Calculated properties

Crystal & Space group & Theory & Remark & Result \\
\hline
Cs2Sr2(O2)3 & P63/m, No. 176 & DFT (r2SCAN) & - & total magnetic moment 0.00 μB per formula unit \\
ErTlS2 & R-3m, No. 166 & DFT (r2SCAN) & other calculations of this phase find no net moment & net moment per formula unit 3.0 μB \\
La6Sc4Ga3Al2BO24 & I-4, No. 82 & hybrid DFT (HSE06) & - & total spin moment per formula unit 0.00 μB \\
Mn2CdSi & P4/mmm & DFT-PBEsol & another spin order may be lower & magnetic moment 4.46 μB/formula unit \\
Fe3Ge4As3 & Im-3m, No. 229 & DFT (r2SCAN) & - & net magnetic moment 0.00 μB per formula unit \\
Dy2CdTe4 & Fd-3m, No. 227 & r²SCAN+rVV10 & 4f moments left out & net magnetic moment 0.00 μB per formula unit \\
Sr2NiTaO6 & I4/m, No. 87 & DFT (r2SCAN) & the magnetic order is undecided & total magnetic moment per formula unit 1.0 μB \\
FeNiGe & P63/mmc & DFT-PBE & other calculations of this phase find no net moment & total spin moment per formula unit 2.36 μB \\
Cr5B3 & I4/mcm, No. 140 & B3LYP & - & net moment per formula unit 2.99 μB \\
NbCoNiAl & F-43m, No. 216 & TM & other calculations of this phase find no net moment & net magnetic moment 1.35 μB per formula unit \\
KCu(OH)2 & P21/c, No. 14 & r²SCAN+rVV10 & - & magnetic moment 0.00 μB per formula unit \\
HfBr2 & R3m & HSE06+D3 & - & magnetic moment 0.00 μB per formula unit \\
Ni4GeSi & P-6m2, No. 187 & DFT (r2SCAN) & - & total spin moment 0.00 μB/formula unit \\
UGeCl6 & R-3, No. 148 & r²SCAN+U & - & net moment 2.0 μB/formula unit \\
NaCu4S4 & P2/m & DFT (r2SCAN) & - & net magnetic moment 0.00 μB per formula unit \\
Na2La14Ge7Te8 & R-3m, No. 166 & DFT (r2SCAN) & - & magnetic moment per formula unit 0.00 μB \\